First-principles data

When NPt2Y4 (#55) is calculated with r²SCAN, the net moment is 0.00 μB per formula unit.